Calculated properties

Compound; Space group; Case; Functional; Remark; Result
Na4MgSi2Se6; C2; -; DFT-r2SCAN; -; "nearest-neighbour bond length d(Si–Se) 2.27 Å; nearest-neighbour bond length d(Mg–Se) 2.77 Å; nearest-neighbour bond length d(Na–Se) 2.91 Å"
cubic silver indium sulfide (AgIn5S8); F-43m, #216; indium vacancy, 4c site (0.25, 0.25, 0.25), most favorable growth conditions for this defect; r2SCAN with HSE06 band edges; further charges may be stable; "formation energy in the +1 charge state with the Fermi level at the valence band maximum 1.37 eV; formation energy in the 0 charge state with the Fermi level at the valence band maximum 2.21 eV; formation energy in the -1 charge state with the Fermi level at the valence band maximum 3.47 eV; formation energy in the -2 charge state with the Fermi level at the valence band maximum 3.59 eV; formation energy in the -3 charge state with the Fermi level at the valence band maximum 3.98 eV"
triclinic C30H24N4; P-1, #2; -; r2SCAN+rVV10 shifted to the HSE06 gap; -; "calculated absorption onset energy minus bandgap 0.01 eV; absorption coefficient at 589 nm from direct transitions 0.13 per μm; η_max of an ideal 0.5 μm thick solar cell (direct transitions only) 11.6 %"
cubic NiPtCuZn intermetallic; F-43m, #216; -; DFT-r2SCAN; -; "D(E_F) with spin-orbit interaction 0.21 per eV per atom; spin-orbit-corrected cohesive energy E_coh 4.02 eV/atom"
tetragonal Ce2CdZnAs2O2; P-4m2, #115; -; r2SCAN shifted to the HSE06 gap; -; "RI at 589 nm (polarization ⊥ c) 3.47; c-axis refractive index at 589 nm 3.44"
cubic tin cobalt germanide (SnCoGe); F-43m, #216; (110) surface plane, 18.7 Å slab; DFT-HSE06; -; electronic DOS in a window of about ±0.2 eV centered on the Fermi energy 0.403 states/eV per atom
trigonal rubidium yttrium tin chloride (RbYSnCl6); P312, #149; -; r2SCAN+rVV10; -; "in-plane (ab) hole effective mass 6.9 m_e; hole eff. mass (c direction) 8.8 m_e"
RbKTa2O6; R3m; -; DFT-r2SCAN; -; optical dielectric constant calculated with r2SCAN 4.85